amorphous Hf0.48Si0.25Zr0.17Al0.1O1.95 | r²SCAN+rVV10 (remark: a learned potential made the glass; this method failed its lab check; its conductivities tend to be low) | k_AF (T = 600 K) 0.862 W/m·K
amorphous Ta0.4Al0.31Hf0.29O2.04 | r²SCAN+rVV10 (remark: a learned potential made the glass; this method failed its lab check; its conductivities tend to be low) | k_AF (T = 600 K) 0.898 W/m·K
amorphous Ta0.54Ti0.36Si0.1O2.27 | r²SCAN+rVV10 (remark: a learned potential made the glass; this method failed its lab check; its conductivities tend to be low) | k_AF (T = 100 K) 0.367 W/m·K | k_AF (T = 150 K) 0.518 W/m·K | k_AF (T = 200 K) 0.630 W/m·K | k_AF (T = 250 K) 0.714 W/m·K | k_AF (T = 400 K) 0.859 W/m·K | k_AF (T = 500 K) 0.908 W/m·K
amorphous Zn0.8Ge0.2Ox | r²SCAN+rVV10 (remark: a learned potential made the glass; this method failed its lab check; its conductivities tend to be low) | k_AF (T = 100 K) 0.445 W/m·K | k_AF (T = 150 K) 0.554 W/m·K | k_AF (T = 200 K) 0.623 W/m·K | k_AF (T = 250 K) 0.668 W/m·K | k_AF (T = 400 K) 0.737 W/m·K | k_AF (T = 500 K) 0.758 W/m·K
amorphous HfTiOx (Hf:Ti = 93:7) | r²SCAN+rVV10 (remark: a learned potential made the glass; this method failed its lab check; its conductivities tend to be low) | k_AF (T = 100 K) 0.412 W/m·K | k_AF (T = 150 K) 0.570 W/m·K | k_AF (T = 200 K) 0.693 W/m·K | k_AF (T = 250 K) 0.784 W/m·K | k_AF (T = 400 K) 0.933 W/m·K | k_AF (T = 500 K) 0.979 W/m·K
amorphous Sb0.52Se0.21Te0.14S0.13 | r²SCAN+rVV10 (remark: a learned potential made the glass; this method failed its lab check; its conductivities tend to be low) | k_AF (T = 600 K) 0.162 W/m·K
amorphous Hf80Al11Zr9 oxynitride with 19% N | r²SCAN+rVV10 (remark: a learned potential made the glass; this method failed its lab check; its conductivities tend to be low) | k_AF (T = 100 K) 0.389 W/m·K | k_AF (T = 150 K) 0.541 W/m·K | k_AF (T = 200 K) 0.662 W/m·K | k_AF (T = 250 K) 0.752 W/m·K | k_AF (T = 400 K) 0.901 W/m·K | k_AF (T = 500 K) 0.948 W/m·K
amorphous Te0.4Se0.38Sb0.22 | r²SCAN+rVV10 (remark: a learned potential made the glass; this method failed its lab check; its conductivities tend to be low) | k_AF (T = 600 K) 0.158 W/m·K
amorphous Ta0.71Al0.18Ba0.11O2.15 | r²SCAN+rVV10 (remark: a learned potential made the glass; this method failed its lab check; its conductivities tend to be low) | k_AF (T = 600 K) 0.731 W/m·K
amorphous LaAlOx (La:Al = 52:48) | r²SCAN+rVV10 (remark: a learned potential made the glass; this method failed its lab check; its conductivities tend to be low) | k_AF (T = 600 K) 0.899 W/m·K
amorphous yttrium aluminum hafnium oxynitride (Y0.38Al0.34Hf0.28O0.753N0.591) | r²SCAN+rVV10 (remark: a learned potential made the glass; this method failed its lab check; its conductivities tend to be low) | k_AF (T = 100 K) 0.388 W/m·K | k_AF (T = 150 K) 0.539 W/m·K | k_AF (T = 200 K) 0.654 W/m·K | k_AF (T = 250 K) 0.738 W/m·K | k_AF (T = 400 K) 0.875 W/m·K | k_AF (T = 500 K) 0.918 W/m·K
amorphous SiCNH (atomic ratio Si:C:N:H = 30:41:9:20, 2.098 g/cc) | r²SCAN+rVV10 (remark: a learned potential made the glass; this method failed its lab check; its conductivities tend to be low) | k_AF (T = 600 K) 0.942 W/m·K
amorphous Zr0.76Ta0.24Ox | r²SCAN+rVV10 (remark: a learned potential made the glass; this method failed its lab check; its conductivities tend to be low) | k_AF (T = 600 K) 1.11 W/m·K
amorphous Ti58Nb23Bi14Si5 oxide | r²SCAN+rVV10 (remark: a learned potential made the glass; this method failed its lab check; its conductivities tend to be low) | k_AF (T = 600 K) 1.11 W/m·K
amorphous Si81Zr19 oxynitride with 65% N | r²SCAN+rVV10 (remark: a learned potential made the glass; this method failed its lab check; its conductivities tend to be low) | k_AF (T = 600 K) 1.27 W/m·K
amorphous Se0.73Si0.16Te0.11 | r²SCAN+rVV10 (remark: a learned potential made the glass; this method failed its lab check; its conductivities tend to be low) | k_AF (T = 600 K) 0.132 W/m·K
amorphous Si0.56B0.25Ge0.1Li0.09O1.74 | r²SCAN+rVV10 (remark: a learned potential made the glass; this method failed its lab check; its conductivities tend to be low) | k_AF (T = 100 K) 0.409 W/m·K | k_AF (T = 150 K) 0.548 W/m·K | k_AF (T = 200 K) 0.642 W/m·K | k_AF (T = 250 K) 0.710 W/m·K | k_AF (T = 400 K) 0.835 W/m·K | k_AF (T = 500 K) 0.883 W/m·K
amorphous silicon boron aluminum oxynitride (Si0.89B0.06Al0.05O0.873N0.714) | r²SCAN+rVV10 (remark: a learned potential made the glass; this method failed its lab check; its conductivities tend to be low) | k_AF (T = 600 K) 1.37 W/m·K
amorphous Zr0.5Ti0.4Ba0.1O1.9 | r²SCAN+rVV10 (remark: a learned potential made the glass; this method failed its lab check; its conductivities tend to be low) | k_AF (T = 100 K) 0.447 W/m·K | k_AF (T = 150 K) 0.634 W/m·K | k_AF (T = 200 K) 0.770 W/m·K | k_AF (T = 250 K) 0.867 W/m·K | k_AF (T = 400 K) 1.02 W/m·K | k_AF (T = 500 K) 1.07 W/m·K
amorphous Zn0.68W0.2In0.12O1.46 | r²SCAN+rVV10 (remark: a learned potential made the glass; this method failed its lab check; its conductivities tend to be low) | k_AF (T = 100 K) 0.381 W/m·K | k_AF (T = 150 K) 0.481 W/m·K | k_AF (T = 200 K) 0.546 W/m·K | k_AF (T = 250 K) 0.590 W/m·K | k_AF (T = 400 K) 0.659 W/m·K | k_AF (T = 500 K) 0.681 W/m·K
amorphous C0.58B0.42 (1.859 g/cc) | r²SCAN+rVV10 (remark: a learned potential made the glass; this method failed its lab check; its conductivities tend to be low) | k_AF (T = 600 K) 2.22 W/m·K
amorphous Ta0.48W0.26Ge0.17Ti0.09O2.5 | r²SCAN+rVV10 (remark: a learned potential made the glass; the cells have voids; this method failed its lab check; its conductivities tend to be low) | k_AF (T = 100 K) 0.300 W/m·K | k_AF (T = 150 K) 0.394 W/m·K | k_AF (T = 200 K) 0.459 W/m·K | k_AF (T = 250 K) 0.507 W/m·K | k_AF (T = 400 K) 0.592 W/m·K | k_AF (T = 500 K) 0.621 W/m·K
amorphous Al0.56Zr0.39Ti0.05O1.72 | r²SCAN+rVV10 (remark: a learned potential made the glass; this method failed its lab check; its conductivities tend to be low) | k_AF (T = 100 K) 0.481 W/m·K | k_AF (T = 150 K) 0.719 W/m·K | k_AF (T = 200 K) 0.900 W/m·K | k_AF (T = 250 K) 1.03 W/m·K | k_AF (T = 400 K) 1.25 W/m·K | k_AF (T = 500 K) 1.33 W/m·K
amorphous silicon calcium oxynitride (Si0.68Ca0.32O1.264N0.277) | r²SCAN+rVV10 (remark: a learned potential made the glass; this method failed its lab check; its conductivities tend to be low) | k_AF (T = 600 K) 1.03 W/m·K